compound  space group  system  method  remark  result
Ti-Nb-Zn compound TiNbZn4  F-43m, cubic  -  HSE06  -  theoretical bandgap 0.0 eV
CaFeCoB2  I-4m2  -  r2SCAN  metallic, and in good metals electrons carry most of the heat  bulk/shear modulus ratio 1.54; P-wave velocity V_P 6.47 km s⁻¹; sound velocity v_T (shear mode) 3.82 km s⁻¹; average sound speed v_avg 4.23 km s⁻¹; Debye temperature 540 K; minimum phonon thermal conductivity 1.4 W/m-K
orthorhombic MgB12C2  -  valence-band holes  HSE06+SOC  -  maximum power factor divided by relaxation time at 300 K with a Seebeck coefficient magnitude of at least 100 μV/K 18 ×10¹⁰ W/(m K² s)
Y-Pd-Zn compound YPd3Zn2  P6/mmm, hexagonal  -  r2SCAN  -  optical reflectivity R at 450 nm 61 %; optical reflectivity R at 550 nm 61 %; optical reflectivity R at 633 nm 58 %; optical reflectivity R at 650 nm 59 %
holmium ruthenium boride HoRu3B2  P6/mmm, hexagonal  -  r2SCAN  -  electron occupation of the 5d subshell per holmium atom 2.0; band center ε_5d − E_F of occupied Ho states -2.40 eV; electron occupation of the 4d subshell per ruthenium atom 7.2; band center ε_4d − E_F of occupied Ru states -2.65 eV; electron occupation of the 2p subshell per boron atom 2.4; band center ε_2p − E_F of occupied B states -3.91 eV
α-HoSF  -  -  r2SCAN+SOC  -  intrinsic σ/τ at 900 K 0.00020 ×10¹⁸ per Ω m s
PbNi2GeO6  R3  -  HSE06  -  theoretical bandgap 1.6 eV
InPO4  Pnma  -  r2SCAN  -  bulk/shear modulus ratio 1.88; P-wave velocity V_P 6.17 km s⁻¹; sound velocity v_T (shear mode) 3.44 km s⁻¹; average sound speed v_avg 3.84 km s⁻¹; Debye temperature 493 K; minimum phonon thermal conductivity 1.4 W/m-K
Ir-Ni compound Ir2Ni3  I4/mmm, tetragonal  -  PBEsol+DMFT  -  largest screened d-shell local moment in the paramagnetic phase 0.171 μ_B; max. d-shell μ_inst 1.067 μ_B; quasi-particle mass in units of the bare band mass 1.389
La2Ge2Se  R-3m, rhombohedral  at 6 gigapascals  r2SCAN  -  cell volume per atom 24 Å3/atom
Ti-Pd-Al compound Ti2Pd9Al  P4/mmm, tetragonal  substitutional Si impurity at the Al site (Si_Al), 1 in every 4 substituted  r2SCAN+SOC  -  DOS within ~0.4 eV of E_F 0.349 states/eV per atom
LiPaPN  P4/nmm, tetragonal  -  r2SCAN  -  in-plane electron effective mass m*_ab 0.54 m_e; conduction-band effective mass along c 25 m_e